DFT results

- AgMnSi (F-43m): DFT-PBE unit cell volume 216.9 Å³, number of formula units Z 4, volume per atom 18.07 Å³
- FeScF5 (C2/c): r²SCAN+U unit cell volume 375.8 Å³, number of formula units Z 4
- VNb2TaC4 (R3m): MACE-MPA-0 (machine-learned potential) unit cell volume (hexagonal axes, 24 atoms) 259.5 Å³
- Rb2MgAuAs (Cmcm): DFT-r2SCAN unit cell volume 631.6 Å³, number of atoms in the cell 20
- YInSb2S8 (C2/m): rVV10 unit cell volume (24 atoms) 576.6 Å³
- Bi2MgTe4 (R-3m): rev-vdW-DF2 unit cell volume (hexagonal axes, Z = 3) 683.3 Å³
- LiMo8O12(PO4)8 (P-1): r²SCAN+U unit cell volume (Z = 1) 825.9 Å³
- AuCu3InBi (P-6m2): DFT-PBE unit cell volume 112.8 Å³, number of atoms in the cell 6, volume per atom 18.80 Å³
- Zr4Fe2Pt2SbAs3 (C2): DFT-r2SCAN unit cell volume 446.6 Å³, number of formula units Z 2
- Ba3SrAsSe2I (Pm): DFT-r2SCAN unit cell volume (8 atoms) 300.3 Å³
- MnNi3Cr8O16 (Pmm2): PBE+U unit cell volume (Z = 1) 306.0 Å³
- RuPt2 (Cmcm): DFT-PBEsol unit cell volume 174.0 Å³, number of atoms in the cell 12
- CsBr2F (P4/mmm): revTPSS unit cell volume (Z = 1) 137.2 Å³
- BaZrPt (P4/nmm): BLYP unit cell volume (6 atoms) 181.8 Å³
- LiSbO2 (C2/c): DFT-PBEsol unit cell volume 241.8 Å³, number of atoms in the cell 16
- GeSi3C3Sn (Cm): PET-MAD-S 1.6+D3(BJ) (machine-learned potential) unit cell volume (16 atoms) 218.6 Å³
- Rh2SnSbP2 (P21): DFT-r2SCAN unit cell volume (12 atoms) 223.6 Å³
- stannite-type Cu2ZnSiTe4: DFT-r2SCAN unit cell volume 425.3 Å³, number of atoms in the cell 16
- CuAg (P21/m): DFT-r2SCAN unit cell volume 57.70 Å³, number of formula units Z 2
- LuAlO3 (R32): DFT-PBEsol unit cell volume (hexagonal axes) 328.4 Å³, number of formula units Z 6
- Bi8Te3 (R-3m): rev-vdW-DF2 unit cell volume (hexagonal axes) 1164 Å³, number of formula units Z 3
- Rb2PdHg2Cl8 (C2/m): DFT-r2SCAN unit cell volume (26 atoms) 738.3 Å³, volume per atom 28.39 Å³
- Y2PuN3 (C2/m): DFT-r2SCAN unit cell volume 355.9 Å³, number of atoms in the cell 24
- BaPdH2 (I4/mcm): DFT-PBEsol unit cell volume (Z = 4) 242.7 Å³